At the r2SCAN meta-GGA level, the complex formed by a substitutional La impurity at the Hf site and interstitial Cu (La<sub>Hf</sub>–Cu<sub>i</sub>) in monoclinic hafnia shows a metastable transition level above valence band (0/-1) of 4.34 eV and a metastable transition level above valence band (-1/-2) of 3.98 eV.